Rh3Cr (P63/mmc, no. 194) by r²SCAN => C11 419 GPa, C12 148 GPa, C13 133 GPa, C33 433 GPa, C44 78.0 GPa
AuPt3CaB (P6/mmm, no. 191) by r²SCAN => C11 254 GPa, C12 114 GPa, C13 106 GPa, C33 303 GPa, C44 40.6 GPa
La2NiAuZn (P21/m) by r²SCAN => C44 21.2 GPa, C55 18.0 GPa, C66 6.5 GPa, C15 0.9 GPa, C25 6.0 GPa, C35 10.3 GPa
ZnMg2Ca8 (C2/m, no. 12) by r²SCAN => C46 2.1 GPa
CoFeZr (Imma, no. 74) by r²SCAN => C44 87.6 GPa, C55 68.5 GPa, C66 53.9 GPa
C6H4BrNO2Pb (C2/c, no. 15) by r²SCAN+rVV10 => C46 -9.9 GPa
Ba2CaF8 (Cm) by r²SCAN => C11 95.7 GPa, C12 41.1 GPa, C13 35.1 GPa, C22 87.1 GPa, C23 31.7 GPa, C33 109 GPa
Au5Ca4Sr (P4/mmm, no. 123) by r²SCAN => C11 78.3 GPa, C12 40.5 GPa, C13 40.3 GPa, C33 80.3 GPa, C44 23.4 GPa, C66 21.6 GPa
ZnPd8 (I4/mmm, no. 139) by r²SCAN => C11 262 GPa, C12 114 GPa, C13 165 GPa, C33 215 GPa, C44 77.8 GPa, C66 27.1 GPa
HfCu4Se4 (I-42m, no. 121) by r²SCAN => C11 103 GPa, C12 43.7 GPa, C13 51.3 GPa, C33 100 GPa, C44 32.9 GPa, C66 40.3 GPa
Ti3La2O9 (P-1, no. 2) by r²SCAN => C11 239 GPa, C12 117 GPa, C13 92.7 GPa, C22 157 GPa, C23 95.8 GPa, C33 215 GPa
C4H10Cl3N2O2U (P-1) by r²SCAN+rVV10 => C45 1.3 GPa, C46 1.7 GPa, C56 0.5 GPa
Y2RuO6 (P21/c) by r²SCAN => C11 166 GPa, C12 90.5 GPa, C13 33.0 GPa, C22 207 GPa, C23 92.6 GPa, C33 97.8 GPa
PdH (Fm-3m) by r²SCAN => C11 211 GPa, C12 176 GPa, C44 63.7 GPa
InAgPtPd (Pmmm, no. 47) by r²SCAN => C44 62.1 GPa, C55 73.3 GPa, C66 76.1 GPa
ZnCrF5 (C2/c) by r²SCAN+U (remark: elastically unstable) => C44 1.2 GPa, C55 59.3 GPa, C66 11.8 GPa, C15 42.2 GPa, C25 -6.8 GPa, C35 -10.4 GPa
Y2NiRuZn (Imm2) by r²SCAN => C11 149 GPa, C12 73.3 GPa, C13 93.8 GPa, C22 151 GPa, C23 59.1 GPa, C33 160 GPa
SnCuSm (P63mc, no. 186) by r²SCAN => C11 158 GPa, C12 57.0 GPa, C13 51.0 GPa, C33 109 GPa, C44 66.6 GPa
MgV2O2F6 (P1) by r²SCAN+U => C45 0.0 GPa, C46 -0.6 GPa, C56 2.3 GPa
SnCrZnSe4 (Imma, no. 74) by r²SCAN => C44 32.8 GPa, C55 35.7 GPa, C66 15.6 GPa
C5H7AgO2 (P21/c) by r²SCAN+rVV10 => C44 8.6 GPa, C55 6.6 GPa, C66 9.6 GPa, C15 3.3 GPa, C25 -1.5 GPa, C35 4.7 GPa
Sn4Fe (I4/mmm, no. 139) by r²SCAN => C11 117 GPa, C12 50.9 GPa, C13 17.6 GPa, C33 156 GPa, C44 29.3 GPa, C66 38.4 GPa
Y4Fe4In (C2/m) by r²SCAN => C46 -2.9 GPa
OsNd2LiO6 (P21/c, no. 14) by r²SCAN => C46 5.8 GPa
Zn3CdTe4 (P-43m, no. 215) by r²SCAN+rVV10 => C11 67.3 GPa, C12 40.4 GPa, C44 28.4 GPa
KCaBr3 (Pnma) by r²SCAN+rVV10 => C11 44.9 GPa, C12 13.6 GPa, C13 19.5 GPa, C22 41.4 GPa, C23 12.4 GPa, C33 26.0 GPa
Au3Ag4 (Immm, no. 71) by r²SCAN => C11 173 GPa, C12 111 GPa, C13 87.1 GPa, C22 149 GPa, C23 111 GPa, C33 175 GPa
Bi2Co2NbSc (Pmn21, no. 31) by r²SCAN => C44 58.5 GPa, C55 55.6 GPa, C66 87.1 GPa
La2Pd3AuAl4 (P-4m2) by r²SCAN => C11 152 GPa, C12 61.9 GPa, C13 92.0 GPa, C33 133 GPa, C44 32.1 GPa, C66 4.9 GPa
MnBa2Te3 (Pnma, no. 62) by r²SCAN+rVV10 => C11 47.3 GPa, C12 26.1 GPa, C13 22.4 GPa, C22 59.8 GPa, C23 20.1 GPa, C33 58.2 GPa
MoYN3 (Cmcm, no. 63) by r²SCAN => C44 51.5 GPa, C55 78.9 GPa, C66 68.6 GPa
ZnSc3O (Cmcm, no. 63) by r²SCAN => C44 73.1 GPa, C55 70.0 GPa, C66 74.5 GPa